Simulation summary

1. Co2Y3Ge3 (Cmcm): r²SCAN net moment per formula unit 0.00 μB